crystal; symmetry; case; method; remark; result
rhombohedral Y₂Mg₂NiCuBi₄(011̄8) surface; R3m; spin-restricted; r2SCAN+rVV10; -; E_surf 0.89 J/m²
Ni₂Si/Si (110) contact, with segregated Hf; -; -; DFT (r2SCAN); -; interfacial energy 0.75 J/m²
monoclinic KNa₂InCl₄; P2/m; -; r2SCAN+rVV10 shifted to the HSE06 gap; -; "n_a(589 nm) 1.84; RI at 589 nm (along b) 1.85; n(589 nm, E ⊥ ab) 1.85"
orthorhombic BaCu₂O₄; Fmmm; -; r2SCAN+U; -; "modulus of rigidity (G) 29 GPa; Young modulus 76 GPa"
Ta3Ti2W3; Immm; +0.8% uniaxial strain along [001]; BLYP; -; electronic DOS in a window of about ±0.2 eV centered on the Fermi energy 1.065 states/eV per atom
cubic Mg₃Rh₂Ga; Fd3̄m; -; DFT (r2SCAN); -; "nearest-neighbour bond length d(Rh–Ga) 2.57 Å; nearest-neighbour bond length d(Mg–Rh) 2.72 Å"
orthorhombic CsCoNpSe₃; Cmcm; -; r2SCAN+rVV10; -; "density of states effective mass for electrons 6.0 m_e; effective DOS N_c (T = 300 K) 3.7e+20 cm^-3; ΔE to next CB (same spin) 0.11 eV; effective mass (holes) 3.5 m_e; density-of-states mass m_d* for holes 4.5 m_e; effective density of states in the valence band at 300 K 2.4e+20 cm^-3"
CaMg7Ni5; Imm2; -; DFT (r2SCAN); -; "λ at the reflectance dip 530 nm; minimum reflectance of the dip 51 %"
cubic MgRuRhSi(110) surface; F4̄3m; film 12.6 angstroms in thickness; BEEF-vdW; doubtful; electronic DOS in a window of about ±0.2 eV centered on the Fermi energy 0.535 states/eV per atom
rhombohedral K₂TlRh₃F₁₂; R3̄m; -; DFT (r2SCAN); -; "ΔE_hull 30 meV/atom; cohesion energy 3.82 eV per atom; D_calc 4.75 g/cm3; spin-orbit-corrected formation energy per atom -2.112 eV per atom"
tetragonal TlBa₂CuO₅; P4/mmm; -; DFT (r2SCAN); -; "absorptive part of the interband relative permittivity at 0.5 eV 15; absorptive part of the interband relative permittivity at 0.75 eV 7.6; absorptive part of the interband relative permittivity at 1 eV 4.4; absorptive part of the interband relative permittivity at 1.25 eV 2.1; absorptive part of the interband relative permittivity at 1.5 eV 2.2; absorptive part of the interband relative permittivity at 2 eV 2.5"
orthorhombic Ba₃Sn₁₁; Immm; -; DFT (r2SCAN); -; density of states at the Fermi level 0.50 per eV per atom
monoclinic Zr₃Co₂Si₄; C2/m; -; DFT (r2SCAN); -; resistivity–mean free path product along the worst axis 55.6 ×10⁻¹⁶ Ω m²
tetragonal LaZrPd₂; P4/mmm; -; DFT (r2SCAN); -; "average net Bader charge per La atom 1.22 e; average net Bader charge per Zr atom 1.66 e; average net Bader charge per Pd atom -1.44 e"
tetragonal CaCdSi; P4/nmm; -; BEEF-vdW; -; electronic DOS in a window of about ±0.4 eV centered on the Fermi energy 0.224 states/eV per atom
tetragonal CoPtPd₂; I4̄m2; -; EAM (force field); -; "shear modulus (VRH average) 69.24 GPa; polycrystalline Young's modulus (Hill) 190.1 GPa; elastic constant C11 301.9 GPa; elastic constant C12 222.0 GPa; elastic constant C13 222.1 GPa; elastic constant C33 308.3 GPa"
triclinic C₁₃H₁₃Cl₂CuN₃OS; P1̄; -; r2SCAN+rVV10; -; magnetic moment per atom 0.03 Bohr magnetons per atom
rhombohedral Ba₈NSe₃S₃; R3̄m; -; r2SCAN+rVV10; -; density of states at the Fermi level 0.14 per eV per atom
cubic TiIrZnAl; F4̄3m; hole carriers; HSE06 + spin-orbit coupling; -; "peak thermoelectric power factor per relaxation time at 300 K 23 ×10¹⁰ W/(m K² s); peak thermoelectric power factor per relaxation time at 600 K 81 ×10¹⁰ W/(m K² s); peak thermoelectric power factor per relaxation time at 900 K 140 ×10¹⁰ W/(m K² s)"
tetragonal BaSrTi₂O₆ (100) [perovskite (110)]/rhombohedral RbLaO₂ (101̄4) heterostructure; -; -; r2SCAN+rVV10 with HSE06 band edges; -; "E_v(BaSrTi₂O₆) - E_v(RbLaO₂) -1.31 eV; E_c(BaSrTi₂O₆) - E_c(RbLaO₂) -2.75 eV"
Y5Al2Bi2; Cmce; -; r2SCAN+rVV10; -; density of states at the Fermi level 0.33 per eV per atom
monoclinic Mn₂N; C2/m; -; DFT (r2SCAN); -; enthalpy of formation -0.49 eV per atom
trigonal LaYZn₂Ga₂; P3m1; -; DFT (r2SCAN); -; "V_zz at the La nucleus -2.73 ×10²¹ V/m²; (V_xx − V_yy)/V_zz at the La site 0.00; magnitude of C_Q(La) 13.6 MHz; highest La NQR frequency 2.92 MHz; V_zz at the Y nucleus -1.98 ×10²¹ V/m²; (V_xx − V_yy)/V_zz at the Y site 0.00"
Sc6PS5; C2/m; -; DFT (r2SCAN); -; "C11 179 GPa; C12 55.6 GPa; C13 70.1 GPa; C22 176 GPa; C23 71.0 GPa; C33 159 GPa"
β-Sn; I41/amd; -; PBEsol+D3; -; "electronic DOS in a window of about ±0.2 eV centered on the Fermi energy 0.483 states/eV per atom; average Fermi velocity 12.56 10⁵ m/s"
L21 ZrCo₂Ga; -; -2% (001) biaxial strain; DFT-PBEsol; -; "D_calc 8.813 g/cm3; average nearest-neighbor distance 2.575 Å; smallest first-neighbour distance of cobalt 2.575 Å; maximum first-shell Co–neighbour separation r_max 2.575 Å; perpendicular strain ε_⊥ along the (001) normal 2.471 %"
trigonal CaCd₂P₂ (0001)/trigonal MgO₂H₂ (0001) heterostructure; -; -; r2SCAN+rVV10 with HSE06 band edges; -; "E_v(CaCd₂P₂) - E_v(MgO₂H₂) 3.42 eV; E_c(CaCd₂P₂) - E_c(MgO₂H₂) -1.51 eV"
orthorhombic La₂BiCuSe₅; Cmc2₁; -; r2SCAN+rVV10; -; "C44 19.5 GPa; C55 48.4 GPa; C66 26.4 GPa"
amorphous Co86Nb14; -; -; DFT (r2SCAN); "a learned potential made the glass; some cells are partly ordered; this method failed its lab check"; lattice thermal conductivity at 300 K 0.92 W/mK
Si₀.₅P₀.₂₆B₀.₂₄Ox glass; -; -; r2SCAN+rVV10; "a learned potential made the glass; the cells have voids"; "harmonic specific heat at 100 K 0.277 kJ/(kg K); harmonic specific heat at 150 K 0.424 kJ/(kg K); harmonic specific heat at 200 K 0.552 kJ/(kg K); harmonic specific heat at 250 K 0.661 kJ/(kg K); harmonic specific heat at 300 K 0.754 kJ/(kg K); harmonic specific heat at 400 K 0.900 kJ/(kg K)"
monoclinic Na₂ZnSnSTe₃; Cm; -; hybrid DFT (HSE06); -; calculated bandgap energy 0.84 eV
monoclinic GeTc₂O₆; C2/m; -; hybrid DFT (HSE06); -; average volume per atom 9.9 Å^3/atom